formula & space group & functional & remark & net magnetic moment [μB/formula unit] \\
\hline
RbGdS4 & P4/nbm & r²SCAN & - & 0.00 \\
TiHf$_3$B$_8$O$_{20}$ & P1 & r²SCAN & - & 0.00 \\
WAl$_2$O$_6$ & P$\bar{3}$1m & HSE & - & 0.00 \\
NiPt2B & Pnma & r²SCAN & - & 0.00 \\
Al$_4$Co$_2$MoW & Pmm2 & GGA-PBE & not the ground state & 1.17 \\
YCa$_2$N$_2$ & Pmmn & r²SCAN & - & 0.00 \\
WTaBaCsO$_6$ & F$\bar{4}$3m & r²SCAN & - & 0.00 \\
BiAgPd$_3$ & Cm & r2SCAN+rVV10 & - & 0.00 \\
Pt$_{19}$Hf$_5$ & P$\bar{6}$2m & r²SCAN & - & 0.00 \\
arsenic trifluoride (AsF$_3$) & R3m & r2SCAN+D4 & - & 0.00 \\
GaOsY & Pnma & r²SCAN & - & 0.00 \\
Pd$_2$RhNi & Cm & r²SCAN & - & 2.67 \\
K$_2$SiTe$_3$ & P$\bar{1}$ & r²SCAN & - & 0.00 \\
Cu$_7$Ba$_5$K$_7$O$_{12}$ & Cm & r2SCAN+U & - & 0.00 \\
Ta4Fe3 & P6/mmm & r²SCAN & - & 4.82 \\
Al$_2$Mn$_4$CdBi$_2$PbO$_{16}$ & Pm & r2SCAN+rVV10 & - & 0.00 \\
NbLaNaKO$_5$ & P4/nmm & HSE & - & 0.00 \\
MnRhGe & Pnma & r²SCAN & - & 3.92 \\
VLiH$_2$ & P4/mmm & r²SCAN & - & 0.00 \\
Ti$_3$Y$_2$O$_9$ & Pnma & HSEsol & - & 0.00 \\
RhLaSiH & P4/nmm & r²SCAN & - & 0.00 \\
MnAsSe$_2$S$_2$ & P$\bar{1}$ & mBEEF & another spin order may be lower & 2.32 \\
potassium cadmium trichloride (KCdCl$_3$) & Pnma & r2SCAN+rVV10 & - & 0.00 \\
CsK$_2$ScP$_2$O$_8$ & P$\bar{3}$m1 & r²SCAN & - & 0.00 \\